Simulation summary

Compound  Space group  Functional  Spectral extent of optical hyperbolicity [eV]  Average interband ε₂ between 800 and 2500 nm
Zr₂RuAu  P4/mmm, tetragonal  r²SCAN  0.00  36
Y₃Pd₄In₄  Immm, orthorhombic  r²SCAN  0.00  39